Compound  Symmetry  Functional  Result
VO  Cmcm  r2SCAN+U  shear modulus 107 GPa; Young's modulus 269 GPa
ZnIrCoNb  F-43m  DFT-r2SCAN  shear modulus 76.2 GPa; Young's modulus 205 GPa; Poisson ratio 0.34; density 12 g/cm³; hydrostatic bulk modulus 218 GPa; universal anisotropy index 1.6
Cu4P3Se4  P-1  DFT-r2SCAN  shear modulus 24 GPa; Young's modulus 61 GPa
AlCu2GeTe4  I-42m  r2SCAN+rVV10  shear modulus 15.7 GPa; Young's modulus 43.0 GPa; Poisson ratio 0.37; density 5.49 g/cm³; hydrostatic bulk modulus 53.3 GPa; universal anisotropy index 0.38